Computed values

With DFT (r2SCAN), we obtain for BaCa2V2O8 [R-3m, no. 166] an energy above the ground-state hull of 39 meV atom⁻¹, a cohesive energy per atom of 6.02 eV per atom and a mass density of 4.22 g/cm³. Calculations on RbAgGeF6 [P312, no. 149] with DFT (r2SCAN) yield an energy above the ground-state hull of 23 meV atom⁻¹, a cohesive energy per atom of 3.92 eV per atom and a mass density of 3.86 g/cm³. Calculations on CePu2O6 [P-3m1, no. 164] with r2SCAN+U yield an energy above the ground-state hull of 0.0 meV atom⁻¹ and a mass density of 10.07 g/cm³. With r2SCAN+U, we obtain for Tl2NpO4 [I4/mmm, no. 139] an energy above the ground-state hull of 0.0 meV atom⁻¹ and a mass density of 9.01 g/cm³. With r2SCAN+rVV10, we obtain for Rb2PaI5F [I4mm, no. 107] an energy above the ground-state hull of 68 meV atom⁻¹, a cohesive energy per atom of 3.64 eV per atom, a mass density of 4.52 g/cm³ and a spin-orbit-corrected formation energy per atom of -1.779 eV per atom. With DFT (r2SCAN), we obtain for Li14Mn2S9 [P-3, no. 147] an energy above the ground-state hull of 15 meV atom⁻¹, a cohesive energy per atom of 3.64 eV per atom and a mass density of 1.94 g/cm³. Calculations on SrMg2FeH8 [P-3m1, no. 164] with DFT (r2SCAN) yield an energy above the ground-state hull of 0.0 meV atom⁻¹, a cohesive energy per atom of 2.82 eV per atom and a mass density of 2.94 g/cm³. With r2SCAN+rVV10, we obtain for C8H10O5 [P21] an energy above the ground-state hull of 297 meV atom⁻¹, a cohesive energy per atom of 4.72 eV per atom and a mass density of 1.63 g/cm³. With r2SCAN+rVV10, we obtain for C18H14BrNO [P21, no. 4] an energy above the ground-state hull of 215 meV atom⁻¹, a cohesive energy per atom of 5.21 eV per atom and a mass density of 1.65 g/cm³. Calculations on Mg2(SeO3)F2 [Pnma, no. 62] with DFT (r2SCAN) yield an energy above the ground-state hull of 0.0 meV atom⁻¹, a cohesive energy per atom of 4.61 eV per atom and a mass density of 3.78 g/cm³. Calculations on KInVCl6 [P-31c] with r2SCAN+U+rVV10 yield an energy above the ground-state hull of 0.0 meV atom⁻¹ and a mass density of 2.81 g/cm³. With r2SCAN+rVV10, we obtain for spinel Lu2MnSe4 an energy above the ground-state hull of 9 meV atom⁻¹, a cohesive energy per atom of 5.10 eV per atom and a mass density of 6.55 g/cm³. Calculations on CsTl2Bi2Cl9 [P-3m1, no. 164] with r2SCAN+rVV10 yield an energy above the ground-state hull of 44 meV atom⁻¹, a cohesive energy per atom of 3.00 eV per atom, a mass density of 4.80 g/cm³ and a spin-orbit-corrected formation energy per atom of -1.316 eV per atom. With r2SCAN+rVV10, we obtain for C12H6N2O4Pb [Pmn21, no. 31] an energy above the ground-state hull of 209 meV atom⁻¹, a cohesive energy per atom of 5.54 eV per atom, a mass density of 2.91 g/cm³ and a spin-orbit-corrected formation energy per atom of -0.305 eV per atom. When Pb2Ga0.5Sb1.5O6.5 (alloy, cubic, Fd-3m) is measured, the density is 8.57 g/cm³ (powder, calculated from X-ray cell). With DFT (r2SCAN), we obtain for Pb4GaSb3O13 [R3m, no. 160] an energy above the ground-state hull of 0.0 meV atom⁻¹, a cohesive energy per atom of 4.37 eV per atom, a mass density of 8.50 g/cm³ and a spin-orbit-corrected formation energy per atom of -1.513 eV per atom. Calculations on CdFeCl4 [I-4, no. 82] with r2SCAN+U+rVV10 yield an energy above the ground-state hull of 110 meV atom⁻¹ and a mass density of 3.20 g/cm³.